DFT results

r²SCAN run on monoclinic Ag2Zn8Al3 [No. 10] finished: ΔE_hull = 91 meV per atom, E_coh per atom = 2.11 eV atom⁻¹, DOS at E_F = 0.23 per eV per atom, bare linear specific-heat coefficient γ_b = 7.2 mJ/(mol K²), mass density = 6.57 g/cm^3